DFT results

Cu(001)/MoC(10−10) (tungsten carbide type) / r²SCAN+rVV10 / work of separation: 3.64 J/m² / work of adhesion (at most twice the metal's surface energy): 3.64 J/m² / contact angle: 37 degrees / spacing: 1.61 Å
PdTiGeSi (space group Pmn21), lattice fixed to that of TiNiGeSi / DFT (PBEsol) / density of states within about 0.2 eV of the Fermi level: 0.345 states/eV per atom
Rh2Mo5Ta (space group P-4m2) / DFT (r2SCAN) (remark: doubtful) / density of states within about 0.2 eV of the Fermi level: 1.091 states/eV per atom
VCr4Te8 (space group P-3m1) / r²SCAN+rVV10 / field gradient Vzz (V): 3.24 ×10²¹ V/m² / field gradient's asymmetry (V): 0.00 / quadrupole coupling size (V): 4.08 MHz / highest NQR line (V): 0.874 MHz